Calculated properties

Crystal, Space group, Case, Functional, min. optical phonon freq. at Γ (imag. as negative) [cm⁻¹]
ordered Cd0.6Hg0.4Se, I-4m2, -1% uniaxial strain along [100], DFT-PBEsol, 20.23